Calculated properties

Compound; Symmetry; System; Method; Result
GeS2Sn; Pmc2_1, #26; 2D form, 2-layer slab; rev-vdW-DF2; cleavage energy Ecl 0.57 J m-2
C2GeSn3; P3m1, #156; -3.6% biaxial strain in (0001), no Poisson relaxation; GGA-PBEsol; "N(E) within ~0.4 eV of EF 0.251 states/eV per atom; average in-plane stress (tensile positive) -7.680 GPa"
Al2AsP; P-4m2, #115; +4.5% biaxial strain in (001), no Poisson relaxation; GGA-PBEsol; "energy difference ΔE with respect to the unstrained lattice 44.21 meV per atom; average in-plane stress (tensile positive) 6.658 GPa"
Sb2Se2Te; R-3m, #166; 2D form, 2-layer slab; PBE+D3; cleavage energy Ecl 0.35 J m-2